DFT results

r2SCAN+D3(BJ) run on HfSn2S6 (#148), under 1.5 GPa (remark: without LO-TO splitting) finished: top optical phonon = 338 cm⁻¹